DFT results

1T-titanium(IV) selenide (P-3m1)
functional: r2SCAN+rVV10
highest mode slope: 6.3 cm-1/GPa
highest mode Gruneisen parameter: 0.63
least Gruneisen parameter of modes from 50 cm-1: 0.5
bulk modulus: 30 GPa

disodium zinc pyrophosphate (Na2ZnP2O7) (P42/mnm)
functional: DFT (r2SCAN)
mean Bader basin volume (Na): 9.2 Å³
mean Bader basin volume (Zn): 10.2 Å³
mean Bader basin volume (P): 2.9 Å³
mean Bader basin volume (O): 16.7 Å³

MnPbCl5 (C2/c)
functional: r2SCAN+U+rVV10
electrons per atom (filled shells, Pb 6s): 2.0
band centre from the valence band top (filled shells, Pb 6s): -6.06 eV
electrons per atom (filled shells, Pb 6p): 1.2
electrons per atom (filled shells, Mn 3d): 5.1
band centre from the valence band top (filled shells, Mn 3d): -3.62 eV
electrons per atom (filled shells, Cl 3p): 5.5

Y2Rh3Au (R-3m)
functional: DFT (LDA)
density of states within about 0.4 eV of the Fermi level: 0.806 states/eV per atom